Computed values

Compound, Symmetry, expt., Method, Bulk modulus [GPa]
Y3Ga5O12 (yttrium gallium garnet), "Ia-3d, no. 230", "bulk modulus = 175 GPa (garnet, single crystal, from measured elastic constants, Brillouin scattering)", revTPSS, 165